Computed values

At the r2SCAN+rVV10 level, mercury indium sulfide thiospinel shows a ΔE_f of -0.7 eV/atom.